Simulation summary

With r2SCAN, we obtain for monoclinic lanthanum copper oxide LaCu3O6 (space group P2_1/m) a unit cell volume of 241.8 Å³ and a number of atoms in the cell of 20.

Calculations on Pb4SSe3 (space group C2/m) with PET-OMAD-S (machine-learned potential) yield a unit cell volume (16 atoms) of 443.8 Å³.